Compound & Space group & Method & Volume of the conventional unit cell (52 atoms) [Å³] \\
\hline
Ga$_{3}$MnNb$_{11}$O$_{36}$W & No. 1 & r2SCANh & 611.5 \\